TiNbCo₂Cu in Ama2 | DFT (PBEsol) | cell volume V: 527.9 Å³ | number of atoms in the cell: 40
Ru₂P (diruthenium phosphide) in Fm3̄m | PET-OMat-S (machine-learned potential) | cell volume V (Z = 4): 170.2 Å³